Crystal & Symmetry & System & Method & Longest I–X distance (X = first-shell neighbor) [Å] & Dilatation ΔV/V [%] \\
\hline
Br2GeI & C2/m & under an applied pressure of 8 GPa & HSE06+D3 & 2.449 & -35.50 \\